Computed values

PBE gives CuFeSe2 (P-42m) a total magnetic moment of 0.00 μB/formula unit. r2SCAN gives CuNaS (P4/nmm, tetragonal) a total magnetic moment of 0.00 μB/formula unit. r2SCAN predicts that As3Cd4Na (R-3m, rhombohedral) has a total magnetic moment of 0.00 μB/formula unit. r2SCAN gives lithium orthovanadate (Pnma, orthorhombic) a total magnetic moment of 0.00 μB/formula unit. r2SCAN gives MgNi6O8 (P-1) (remark: another spin order may be lower) a total magnetic moment of 2.00 μB/formula unit. r²SCAN+rVV10 predicts that MnGe3Te4 (R3m) has a total magnetic moment of 0.00 μB/formula unit. r2SCAN predicts that potassium permanganate (R-3m, rhombohedral) has a total magnetic moment of 0.00 μB/formula unit. r2SCAN gives CuNbS4Ta (P3m1, trigonal) a total magnetic moment of 0.00 μB/formula unit. r²SCAN+rVV10 gives Li2SnI6 (P-31m) a total magnetic moment of 0.00 μB/formula unit. HSE06 predicts that Np4O3S (Pm-3m, cubic) (remark: another spin order may be lower) has a total magnetic moment of 17.11 μB/formula unit. LDA predicts that CoMoPt2 (Cmcm, orthorhombic) (remark: other calculations of this phase find no net moment) has a total magnetic moment of 0.74 μB/formula unit. PBE predicts that B2IrP5Si (P1, triclinic) has a total magnetic moment of 0.00 μB/formula unit.